Simulation summary

| Formula | Symmetry | Theory | Result |
|---|---|---|---|
| Ba$_9$SrTi$_{10}$O$_{30}$ | P4 | HSEsol | volume of the conventional unit cell 618.0 Å³; number of atoms in the cell 50 |
| layered perovskite Sr$_2$MoO$_4$ | I4/mmm | r2SCAN+rVV10 | volume of the conventional unit cell (14 atoms) 196.6 Å³ |
| Zn$_2$(NH$_2$)F$_3$ | Cmcm | r²SCAN | volume of the conventional unit cell (32 atoms) 403.8 Å³ |
| Ga2SbS4 | P4/nnc | r²SCAN | volume of the conventional unit cell (28 atoms) 677.9 Å³; volume per atom 24.21 Å³ |